Calculated properties

With r²SCAN+rVV10, we obtain for SrTeSe2 [Pm] a V_zz at the Sr nucleus of -0.92 ×10²¹ V/m², an asymmetry parameter η of the Sr EFG tensor of 0.43, a size of the Sr NMR quadrupolar coupling C_Q of 6.75 MHz, a highest pure quadrupole resonance frequency of strontium of 1.11 MHz, a V_zz at the Te nucleus of -69.4 ×10²¹ V/m² and an asymmetry parameter η of the Te EFG tensor of 0.31. Calculations on Y6Ru5Rh [Cmmm] with r²SCAN yield a minimum yttrium–ruthenium bond distance d_min of 2.93 Å and a minimum yttrium–rhodium bond distance d_min of 2.95 Å. Calculations on C4H9B5La2O15 [Cc] with r²SCAN+rVV10 shifted to the HSE06 gap yield a refractive index n (λ → ∞) of 1.63, an ε_∞ of 2.67, a n at 589 nm of 1.65, a zero-frequency electronic birefringence Δn(0) of 0.011, a birefringence Δn at 589 nm of 0.012 and an Abbe number of 66. Calculations on NbPd6Au [P4/mmm] with r²SCAN yield a modulus of elasticity in shear of 68.8 GPa, a Young's modulus of elasticity of 184 GPa, a Poisson's ratio of 0.34, a D_calc of 12.5 g cm⁻³, a bulk modulus under hydrostatic loading of 189 GPa and an elastic anisotropy (universal index) of 0.75. Calculations on Ca2Rh3CuSn4 [P-4m2] with r²SCAN yield a product of resistivity and electron mean free path along the least favourable axis of 28.7 ×10⁻¹⁶ Ω m². With r²SCAN + spin-orbit coupling, we obtain for LiCuO [I4/mmm] (remark: The undoped crystal's own electrons and holes change the coefficient by 10 μV/K or more up to 10¹⁸ per cm³ at 900 K, and the second set's often at heavier doping and lower temperature too. Those values hang on the gap, and on giving electrons and holes the same relaxation time. r2SCAN usually makes a gap too narrow. HSE06 gives these bands a gap of 2.29 eV) a S (undoped, 900 K) of -735 μV/K. With strained cells' stresses (r²SCAN), we obtain for LaCdAsO [P4/nmm] a longitudinal modulus M passed to AMSET of 119 GPa. With r²SCAN, we obtain for GdB4 [P4/mbm] a real part of the dielectric function at 633 nm of 1.7 and an ε″(633 nm) of 9.4.